| crystal | symmetry | case | theory | result |
|---|---|---|---|---|
| Ba3 Pt1 S2 | Immm, no. 71 | - | r2SCAN+rVV10 | heat capacity at constant volume (50 K) 75.6 J/(mol K); heat capacity at constant volume (100 K) 118.8 J/(mol K); heat capacity at constant volume (200 K) 140.4 J/(mol K); heat capacity at constant volume (298 K) 145.2 J/(mol K); heat capacity at constant volume (600 K) 148.8 J/(mol K); heat capacity at constant volume (1000 K) 149.4 J/(mol K) |
| Cu2 Ge4 Hf1 Ta1 | P4mm, no. 99 | - | r2SCAN meta-GGA | E above hull 3 meV atom⁻¹; cohesion energy 5.00 eV/atom; Fermi-level density of states 0.17 per eV per atom; band value of the electronic specific heat coefficient 3.20 mJ/(mol K²); ρ 10.37 g/cm3; formation enthalpy with spin-orbit coupling -0.293 eV/atom |
| As2 Ni1 Ti1 | Pnma, no. 62 | - | r2SCAN meta-GGA | E above hull 41 meV atom⁻¹; cohesion energy 4.42 eV/atom; Fermi-level density of states 0.49 per eV per atom; band value of the electronic specific heat coefficient 4.68 mJ/(mol K²); ρ 7.07 g/cm3 |
| B6 Fe2 U1 | Immm, no. 71 | - | r2SCAN meta-GGA | E above hull 0.0 meV atom⁻¹; cohesion energy 6.22 eV/atom; Fermi-level density of states 0.53 per eV per atom; band value of the electronic specific heat coefficient 11.16 mJ/(mol K²); ρ 8.65 g/cm3; formation enthalpy with spin-orbit coupling -0.448 eV/atom |
| Au1 Ca1 Ga2 Zn1 | Imm2, no. 44 | - | r2SCAN meta-GGA | E above hull 4 meV atom⁻¹; cohesion energy 3.06 eV/atom; Fermi-level density of states 0.36 per eV per atom; band value of the electronic specific heat coefficient 4.25 mJ/(mol K²); ρ 7.50 g/cm3; formation enthalpy with spin-orbit coupling -0.540 eV/atom |
| LaPd | Cmcm | - | r2SCAN meta-GGA | Cp at 300 K 51.2 J/(mol K); specific heat capacity at 300 K 0.209 J/g·K; electronic specific heat C_el 1.0 J/(mol K) |
| Al5 Co1 | P6̄2m, no. 189 | - | PBEsol+DMFT | Sommerfeld coefficient γ 12.498 mJ/(mol K²) |
| Heusler ScCu₂Ga | Fm3̄m, no. 225 | - | r2SCAN meta-GGA | E above hull 21 meV atom⁻¹; cohesion energy 4.06 eV/atom; Fermi-level density of states 0.32 per eV per atom; band value of the electronic specific heat coefficient 3.04 mJ/(mol K²); ρ 6.97 g/cm3 |
| As2 Ba1 Co1 Ni1 | I4̄m2, no. 119 | - | PBEsol+DMFT | Sommerfeld coefficient γ 15.515 mJ/(mol K²) |
| S8 Sn2 Ti1 V1 | P2/m, no. 10 | two-dimensional (2D) nanosheet, N = 2 layers | PBEsol+DMFT | Sommerfeld coefficient γ 29.42 mJ/(mol K²) |
| Au3 In1 Mg2 | P4/mmm, no. 123 | - | r2SCAN meta-GGA | E above hull 38 meV atom⁻¹; cohesion energy 3.15 eV/atom; Fermi-level density of states 0.27 per eV per atom; band value of the electronic specific heat coefficient 3.84 mJ/(mol K²); ρ 11.34 g/cm3; formation enthalpy with spin-orbit coupling -0.465 eV/atom |
| WNi4Al | F-43m | on the lattice of WMn4Al | PBEsol+DMFT | Sommerfeld coefficient γ 22.224 mJ/(mol K²) |